Computed values

Ir4As4Te3Se (space group R3, #146); MACE-MPA-0 (machine-learned potential); unit cell volume (hexagonal axes) 714.8 Å³; number of formula units Z 3
antiferroelectric KCN; vdW-DF3-opt1; cell volume (6 atoms) 128.6 Å³; volume per atom 21.44 Å³
NbCo6Ti5 (space group Cmmm, #65); DFT-PBEsol; volume of the conventional unit cell (Z = 2) 310.4 Å³
NaBaCuSe2 (space group Fddd); DFT-r2SCAN; volume of the conventional unit cell (80 atoms) 1954 Å³